Computed values

crystal & symmetry & functional & result \\
\hline
LaSrSbTe & R3m, #160 & r2SCAN+rVV10 & mean net atomic charge of Sr from Bader analysis 1.45 e; mean net atomic charge of La from Bader analysis 1.66 e; mean net atomic charge of Sb from Bader analysis -1.73 e; mean net atomic charge of Te from Bader analysis -1.38 e \\
In₃HgBr₃ & R3̄, #148 & r2SCAN+rVV10 & mean net atomic charge of Hg from Bader analysis -0.17 e; mean net atomic charge of In from Bader analysis 0.73 e; mean net atomic charge of Br from Bader analysis -0.67 e \\
Co₄YbO₈ & C2/m, #12 & r2SCAN+U & mean net atomic charge of Yb from Bader analysis 2.20 e; mean net atomic charge of Co from Bader analysis 1.54 e; mean net atomic charge of O from Bader analysis -1.04 e \\
aramayoite (BiAg₃Sb₂S₆) & - & r2SCAN meta-GGA & mean net atomic charge of Ag from Bader analysis 0.46 e; mean net atomic charge of Bi from Bader analysis 1.34 e; mean net atomic charge of Sb from Bader analysis 1.22 e; mean net atomic charge of S from Bader analysis -0.86 e \\
Cu₂RbFrPo₂ & Cm, #8 & r2SCAN+rVV10 & mean net atomic charge of Fr from Bader analysis 0.72 e; mean net atomic charge of Rb from Bader analysis 0.78 e; mean net atomic charge of Cu from Bader analysis 0.02 e; mean net atomic charge of Po from Bader analysis -0.77 e \\
CrSnO₄B & Pnma, #62 & r2SCAN+U & mean net atomic charge of Cr from Bader analysis 1.90 e; mean net atomic charge of Sn from Bader analysis 1.43 e; mean net atomic charge of B from Bader analysis 2.41 e; mean net atomic charge of O from Bader analysis -1.44 e \\
In₃PdIr₂Mg₃ & P6̄2m, #189 & r2SCAN meta-GGA & mean net atomic charge of Mg from Bader analysis 1.60 e; mean net atomic charge of Ir from Bader analysis -1.98 e; mean net atomic charge of Pd from Bader analysis -1.13 e; mean net atomic charge of In from Bader analysis 0.10 e \\
Ir2FeGa & I4/mmm & r2SCAN meta-GGA & mean net atomic charge of Ir from Bader analysis -0.85 e; mean net atomic charge of Fe from Bader analysis 0.88 e; mean net atomic charge of Ga from Bader analysis 0.82 e \\
InZn₂Sr₂ & C2/c, #15 & r2SCAN meta-GGA & mean net atomic charge of Sr from Bader analysis 1.28 e; mean net atomic charge of Zn from Bader analysis -0.80 e; mean net atomic charge of In from Bader analysis -0.98 e \\
RuYLa₂Ca & P4/mmm, #123 & r2SCAN meta-GGA & mean net atomic charge of Ca from Bader analysis 0.88 e; mean net atomic charge of La from Bader analysis 0.64 e; mean net atomic charge of Y from Bader analysis 0.44 e; mean net atomic charge of Ru from Bader analysis -2.44 e \\
PtGeAs & Pbca, #61 & r2SCAN meta-GGA & mean net atomic charge of Pt from Bader analysis -0.60 e; mean net atomic charge of Ge from Bader analysis 0.62 e; mean net atomic charge of As from Bader analysis -0.02 e \\
ZnCa₃Si₂ & Pnma, #62 & r2SCAN meta-GGA & mean net atomic charge of Ca from Bader analysis 1.36 e; mean net atomic charge of Zn from Bader analysis -0.41 e; mean net atomic charge of Si from Bader analysis -1.83 e \\
LaNiAg & Cmcm & r2SCAN meta-GGA & mean net atomic charge of La from Bader analysis 1.35 e; mean net atomic charge of Ni from Bader analysis -0.82 e; mean net atomic charge of Ag from Bader analysis -0.53 e \\
ScNiCu2 & I4/mmm & r2SCAN meta-GGA & mean net atomic charge of Sc from Bader analysis 1.51 e; mean net atomic charge of Ni from Bader analysis -0.67 e; mean net atomic charge of Cu from Bader analysis -0.42 e \\
In₃Mg₂Sr₃ & Immm, #71 & r2SCAN meta-GGA & mean net atomic charge of Sr from Bader analysis 1.22 e; mean net atomic charge of Mg from Bader analysis 1.06 e; mean net atomic charge of In from Bader analysis -1.92 e \\
In₈Mg₁₅Ba₆ & Fm3̄m, #225 & r2SCAN meta-GGA & mean net atomic charge of Ba from Bader analysis 1.06 e; mean net atomic charge of Mg from Bader analysis 0.71 e; mean net atomic charge of In from Bader analysis -2.07 e \\